First-principles data

At the r²SCAN with HSE06 band edges level, a missing O atom in ZrGeO4 in I4_1/a, No. 88 (remark: further charges may be stable) shows a FWHM at 300 K of the luminescence from hole capture by a centre of charge +1 of 0.87 eV.
According to DD-RSH-CAM, interstitial N in 2H-WSe2 in P63/mmc has a FWHM at 300 K of the luminescence from hole capture by a centre of charge -1 of 0.17 eV.
According to r²SCAN with HSE06 band edges, N on O's site in CaAu2O4 in I41/a has a FWHM at 300 K of the luminescence from hole capture by a centre of charge -1 of 0.36 eV.
According to r²SCAN with HSE06 band edges, F at the S position in sulvanite VCu3S4 has a PL band width W(300 K) for electron capture by the +1 state of 0.19 eV.
According to r²SCAN+rVV10 with HSE06 band edges, a missing Br atom in ThSrBr6 in Pmma, No. 51 (Wyckoff position 2f (0.25, 0.5, 0.05)) (remark: further charges may be stable) has a FWHM at 300 K of the luminescence from hole capture by a centre of charge 0 of 0.41 eV.
At the HSE06 level, H at an interstitial site in Nb3TaLi4O12 in R3, No. 146 shows a FWHM at 300 K of the luminescence from hole capture by a centre of charge 0 of 0.46 eV.
At the r²SCAN with HSE06 band edges level, Co at the Mg position in ZnMg5O6 in C2/m, No. 12 (Wyckoff position 2a (0, 0, 0)) (remark: further charges may be stable) shows a FWHM at 300 K of the luminescence from hole capture by a centre of charge -1 of 0.73 eV.
According to r²SCAN with HSE06 band edges, a missing Se atom in AlZn2CuSe4 in I-42m, No. 121 has a FWHM at 300 K of the luminescence from hole capture by a centre of charge -1 of 0.35 eV.
At the r²SCAN+rVV10 with HSE06 band edges level, Se on the Zn site in Zn4Te3Se in P-43m, No. 215 shows a FWHM at 300 K of the luminescence from hole capture by a centre of charge -2 of 0.42 eV.
According to r²SCAN with HSE06 band edges, N at the O position in rocksalt SrO in Fm-3m, No. 225 has a FWHM at 300 K of the luminescence from hole capture by a centre of charge -1 of 0.53 eV.
At the r²SCAN+rVV10 with HSE06 band edges level, a missing As atom in Sn2Cd2AsP3 in C2, No. 5 (remark: further charges may be stable) shows a FWHM at 300 K of the luminescence from hole capture by a centre of charge -1 of 0.20 eV.
According to r²SCAN with HSE06 band edges, a missing O atom in MgTeO4 in P2/c, No. 13 (4g site at (0.24, 0.12, 0.59)) (remark: further charges may be stable) has a PL band width W(300 K) for electron capture by the +1 state of 0.68 eV.